According to r²SCAN shifted to the HSE06 gap, LaGaOSe2 [Pca21] has a computed onset energy in excess of the band gap E$_g$ of 0.40 eV, a direct absorption onset at α = 10 μm⁻¹ of 3.72 eV, an absorption coefficient at 589 nm from direct transitions of 0.00 per μm and a maximum theoretical PV efficiency for a 0.5-micrometer-thick absorber (direct absorption only) of 4.2 %.

In experiments on TiGe2 (Fddd), the resistivity is 20 μΩ cm. According to r²SCAN, TiSi2-type titanium digermanide has an electron-phonon resistivity at 300 K of 13.7 μΩ-cm.

At the r²SCAN level, Nb$_3$Ni$_{20}$B$_6$ [Fm$\bar{3}$m, cubic] shows a per-atom electron population of the occupied Nb(4d) states of 4.3, an occupied Nb 4d band centre relative to E$_F$ of -3.38 eV, a per-atom electron population of the occupied Ni(3d) states of 8.8, an occupied Ni 3d band centre relative to E$_F$ of -2.37 eV, a per-atom electron population of the occupied B(2p) states of 2.8 and an occupied B 2p band centre relative to E$_F$ of -4.81 eV.

When Gd2Ti2O7 (Fd-3m) is measured, the density is 6660 kg/m³. At the r²SCAN+U level, pyrochlore gadolinium titanate shows a volumetric mass density of 6.56 g/cm3 and a formation energy with respect to competing phases of -16 meV per atom.